According to r2SCAN+rVV10 with HSE06 band edges, As vacancy in Sr3Al2As4 (C2/c) (site 8f at 0.16 0.08 0.57, in the growth that favours it most) (remark: further charges may be stable) has a formation energy (charge +3, Fermi level at VBM) of 0.77 eV, a formation energy (charge +2, Fermi level at VBM) of 0.74 eV, a formation energy (charge +1, Fermi level at VBM) of 0.88 eV, a formation energy (charge 0, Fermi level at VBM) of 1.96 eV and a formation energy (charge -1, Fermi level at VBM) of 3.31 eV.
At the r2SCAN with HSE06 band edges level, a vacant O site (Va(O)) in Bi₆MgO₈(SO₄)₂ (C2, #5) (Wyckoff site 2b, x = 0, y = 0.28, z = 0.5, growth conditions minimizing the defect formation energy) (remark: further charges may be stable) shows a formation energy (charge +2, Fermi level at VBM) of -3.66 eV, a formation energy (charge +1, Fermi level at VBM) of -0.67 eV and a formation energy (charge 0, Fermi level at VBM) of 1.71 eV.